With DFT (r2SCAN), we obtain for cubic Sc6Ti7Ni16 in Fm-3m, cubic a number of electrons outside the atoms per formula unit of 0.39.
Calculations on tetragonal Mg2Zr2Ag in I4/mmm, tetragonal with DFT (r2SCAN) yield a number of electrons outside the atoms per formula unit of 0.14.
Calculations on hexagonal Ba2RhZn in P6_3/mmc, hexagonal with r²SCAN+rVV10 yield a number of electrons outside the atoms per formula unit of 0.13.
Calculations on monoclinic La6Ga2N in C2/m, monoclinic with DFT (r2SCAN) yield a number of electrons outside the atoms per formula unit of 0.32.
Calculations on monoclinic Y2Mg3Ag2 in C2/m, monoclinic with DFT (r2SCAN) yield a number of electrons outside the atoms per formula unit of 0.14.
With DFT (r2SCAN), we obtain for tetragonal Sc6AgAl2 in P4_2/mnm, tetragonal a number of electrons outside the atoms per formula unit of 0.19.